We ran r2SCAN+rVV10 on C₅H₈ClNO₃ (P2₁2₁2₁, No. 19) and found that its hole effective mass along the c axis is 4.2 m_e, its b-axis hole effective mass is 5.9 m_e and its hole effective mass along the a axis is 5.9 m_e.

When NiV2(PO4)3 (P-1) is calculated with r2SCAN+U, the B/G is 2.55, the longitudinal wave speed cL is 8.11 km/s, the transverse sound velocity is 4.12 km/s, the mean sound speed is 4.61 km/s, the Debye temp. is 603 K and the minimum lattice thermal conductivity is 1.8 W/(m·K).

When Rh₂SiSb (Pmc2₁, No. 26) is calculated with r²SCAN, the unscreened plasma frequency is 3.70 eV, the RMS Fermi velocity is 7.57 ×10⁵ m/s, the λ × ρ0 is 28.5 ×10⁻¹⁶ Ω m², the ħω_p,min is 2.70 eV, the maximum plasma frequency is 5.14 eV and the ρλ product along the best axis is 14.9 ×10⁻¹⁶ Ω m².

We ran r2SCAN+U on a random alloy of Ni0.25Mg0.75TiO3 (R-3) and found that its ρ is 4.18 g/cc and its departure of the cell volume from Vegard's law (positive if larger) is 0.0 %.